First-principles data

Crystal & Symmetry & Method & Result \\
\hline
PdSe2O5 & C2/c & r2SCAN+rVV10 & lattice vibrational entropy at 50 K 17.6 J/(mol K); lattice vibrational entropy at 100 K 51.2 J/(mol K); lattice vibrational entropy at 200 K 116.0 J/(mol K); lattice vibrational entropy at 298 K 170.4 J/(mol K); lattice vibrational entropy at 600 K 288.8 J/(mol K); lattice vibrational entropy at 1000 K 385.6 J/(mol K) \\
TiVPb2S8 & P-3m1 & PBEsol+DMFT & Sommerfeld coefficient γ 60.05 mJ/(mol K²) \\
In5P4As & Imm2 & PET-OMAD-S (machine-learned potential) & lowest zone-center optical phonon frequency (negative if imaginary) 50.15 cm-1; isotropically averaged linear thermal expansion coefficient (TEC) at 300 K 3.611 10⁻⁶/K; macroscopic Grüneisen parameter at 300 K 0.463; CP(T = 300 K) 228.9 J/(mol K); entropy (298.15 K) 338.6 J/(mol K) \\
PdNiP & P-62m & PBEsol+DMFT & Sommerfeld coefficient γ 5.007 mJ/(mol K²) \\
SrMgGe & Pnma & r2SCAN & lowest zone-center optical phonon frequency (negative if imaginary) 80.37 cm-1; isotropically averaged linear thermal expansion coefficient (TEC) at 300 K 16.41 10⁻⁶/K; macroscopic Grüneisen parameter at 300 K 1.382; CP(T = 300 K) 72.75 J/(mol K); entropy (298.15 K) 107.61 J/(mol K) \\
Y6SiSe2S3 & C2/m & r2SCAN & energy above the convex hull 9 meV/atom; E_coh 5.62 eV per atom; total density of states (TDOS) at EF 0.34 per eV per atom; band-structure Sommerfeld coefficient γ_band 9.7 mJ/(mol K²); ρ 4.96 g/cm3 \\
BaFe3As3 & P21/m & r2SCAN & energy above the convex hull 44 meV/atom; E_coh 4.00 eV per atom; total density of states (TDOS) at EF 0.25 per eV per atom; band-structure Sommerfeld coefficient γ_band 4.13 mJ/(mol K²); ρ 6.03 g/cm3 \\
ScMg3Cu8 & P3m1 & r2SCAN & energy above the convex hull 7 meV/atom; E_coh 3.53 eV per atom; total density of states (TDOS) at EF 0.58 per eV per atom; band-structure Sommerfeld coefficient γ_band 16.6 mJ/(mol K²); ρ 6.12 g/cm3 \\